First-principles data

Task: estimate the r2SCAN+rVV10 result for high-pressure orthorhombic iron tetraphosphide.
Answer: energy of formation -0.35 eV per atom

Task: estimate the MS2 result for Rb2AuCl (space group Cmcm) (remark: doubtful: it includes the strain energy of another functional's geometry).
Answer: energy of formation -1.07 eV per atom

Task: estimate the r2SCAN result for Ba5NbN5 (space group Pbcm, No. 57).
Answer: energy of formation -0.99 eV per atom

Task: estimate the r2SCAN+rVV10 result for Ag2HgSnTe2Se2 (space group Fmm2, No. 42).
Answer: energy of formation -0.19 eV per atom

Task: estimate the HSE06 result for Y2GeC (space group P63/mmc).
Answer: energy of formation -0.58 eV per atom

Task: estimate the LDA result for Pd3Se4 (space group C2/m, No. 12).
Answer: energy of formation -0.33 eV per atom

Q: What does r2SCAN give for Y2NiOs3 (space group P63/mmc, No. 194)?
A: The energy of formation is -0.34 eV per atom.

Q: What does r2SCAN give for Sr3Sc4O9 (space group R32, No. 155)?
A: The energy of formation is -3.52 eV per atom.